We ran r²SCAN on GeSi₃O₈ (P3, #143) and found that its volume of the unit cell is 193.9 Å³ and its number of formula units Z is 1.
When the rubidium lithium zinc fluoride RbLiZnF₆ (P312, #149) is calculated with PET-OMAD-S (machine-learned potential), the cell volume (Z = 1) is 140.4 Å³.
When rhombohedral LaOF is calculated with r²SCAN, the unit cell volume (hexagonal axes, Z = 6) is 287.1 Å³ and the volume per atom is 15.95 Å³.
We ran GGA-PBEsol on the zirconium nitride ZrN (P6₃/mmc, #194) and found that its cell volume is 47.12 Å³ and its number of atoms in the cell is 4.